{"formula": "Mn2FeSnN", "sg": "P4/mmm", "xc": "r2SCAN", "sizes of spin moments (with spin-orbit coupling, Mn) [μB]": 3.16, "sizes of spin moments (with spin-orbit coupling, Fe) [μB]": 2.46, "net spin moment (with spin-orbit coupling) [μB per formula unit]": 2.68}
{"formula": "CuNd3Se7Sn", "sg": "P6_3", "xc": "r2SCAN+rVV10 shifted to the HSE06 gap", "remark": "4f levels left out", "calculated onset above band gap [eV]": 0.27, "onset of direct absorption at 10 per μm [eV]": 2.69, "direct absorption at 589 nm [per μm]": 0.00, "efficiency of an ideal solar cell 0.5 μm thick by direct absorption [%]": 12.8}
{"formula": "BaO4Sc2", "sg": "Fd-3m", "xc": "r2SCAN", "energy above hull [meV/atom]": 116, "cohesive energy [eV/atom]": 6.55, "density [g/cm³]": 4.59}
{"formula": "LiRbTe3Ti", "sg": "P2_1/m", "xc": "r2SCAN+rVV10", "energy above hull [meV/atom]": 41, "cohesive energy [eV/atom]": 3.51, "density [g/cm³]": 4.77, "formation energy with spin-orbit coupling [eV/atom]": -1.021}
{"formula": "mascagnite (H8N2O4S)", "xc": "HSE06", "calculated least direct gap [eV]": 7.15, "calculated band gap with spin-orbit coupling [eV]": 7.14}
{"formula": "AsAu2Ga2P2Sb", "sg": "P2", "xc": "r2SCAN", "density of states within about 0.2 eV of the Fermi level [states/eV per atom]": 0.306}
{"formula": "film of tetragonal AgAlSe2 (101) on tetragonal CuInSe2 (101)", "xc": "r2SCAN+rVV10", "work of separation [J/m²]": 1.13, "shortest distance across [Å]": 2.40, "interface dipole [eV]": 0.10}
{"formula": "FeLa4S10Sb2", "sg": "Pbcm", "xc": "r2SCAN", "energy above hull [meV/atom]": 0.0, "cohesive energy [eV/atom]": 4.88, "density [g/cm³]": 5.04, "formation energy with spin-orbit coupling [eV/atom]": -1.641}
{"formula": "Cu2GaIr", "sg": "P4/mmm", "xc": "r2SCAN", "width of hyperbolic range [eV]": 0.00, "mean interband ε2 from 800 to 2500 nm": 28}
{"formula": "pyrochlore La2O7Zr2", "case": "Zr interstitial", "xc": "r2SCAN with HSE06 band edges", "remark": "further charges may be stable", "unpaired electrons (charge +4)": 0.00, "unpaired electrons (charge +2)": 2, "unpaired electrons (charge -2)": 0.00}
{"formula": "(I2)(AsF6)", "sg": "C2/m", "xc": "r2SCAN+rVV10", "electron effective mass [m_e]": 17.00}
{"formula": "Al2GeLa6S14", "sg": "P3", "case": "electrons in the conduction band", "xc": "HSE06 + SOC", "Seebeck coefficient at 600 K (doping 1e+18 per cm³) [μV/K]": -663, "Seebeck coefficient at 600 K (doping 1e+19 per cm³) [μV/K]": -465, "Seebeck coefficient at 600 K (doping 1e+20 per cm³) [μV/K]": -272, "Seebeck coefficient at 600 K (doping 1e+21 per cm³) [μV/K]": -93}
{"formula": "MnRhSi", "sg": "Pnma", "xc": "r2SCAN", "mean ε2 of the transitions between bands from 800 to 2500 nm": 25.4, "mean absorption of a small sphere in water from 700 to 1350 nm [μm² per μm³]": 4.6, "mean absorption of a small sphere in water from 400 to 700 nm [μm² per μm³]": 14.1}
{"formula": "tetragonal InGaAs2 (100) [zincblende (110)] on tetragonal CdSnP2 (110)", "xc": "HSE06", "remark": "not checked against measurements", "valence offset (film less substrate) [eV]": 0.42, "conduction offset (film less substrate) [eV]": -0.19}
{"formula": "As2AuBa", "sg": "Cmcm", "xc": "r2SCAN+rVV10", "remark": "metallic, and in good metals electrons carry most of the heat", "bulk over shear modulus": 2.49, "longitudinal sound speed [km/s]": 3.59, "transverse sound speed [km/s]": 1.83, "mean sound speed [km/s]": 2.05, "Debye temperature [K]": 210, "minimum lattice thermal conductivity [W/(m K)]": 0.48}
{"formula": "AlAs2LiRb2", "sg": "Ibam", "xc": "r2SCAN + SOC", "valence spin splitting [meV]": 0.00, "valence spin splitting coefficient α [eV Å]": 0.00, "conduction spin splitting [meV]": 0.00, "conduction spin splitting coefficient α [eV Å]": 0.00}